First-principles data

Task: estimate the r2SCAN result for the N_O-Y_La associate in hexagonal lanthanum sesquioxide (space group P-3m1) (remark: the host may rearrange around N_O–Y_La(+5); N_O–Y_La(+5) may not be converged; the host may rearrange around N_O(+5); N_O(+5) may not be converged).
Answer: binding energy (N_O[+5] + Y_La[0] ⇌ (N_O-Y_La)[+5], energy cost of separating the pair) 0.64 eV

Q: What does CHGNet 0.3.0 (machine-learned potential) give for Pb2SeTe (space group R-3m) ((0001)-plane biaxial strain: +1.5%)?
A: The total energy per atom referenced to zero strain is 0.793 meV atom⁻¹ and the mean in-plane stress σ∥ (positive = tensile) is 0.260 GPa.

Task: estimate the r²SCANh result for Li5Sc4NbRh4CdSn5 (space group I-4).
Answer: ε_inf 18.21, min. optical phonon freq. (Γ point) 93 1/cm and max. Gamma-point phonon frequency (incl. LO/TO splitting) 404 1/cm

Q: What does WC give for a two-dimensional (2D) nanosheet of Mo2S3Te?
A: The directional harmonic mean hole mass ⟨1/mh*⟩⁻¹ is 3.734 m0.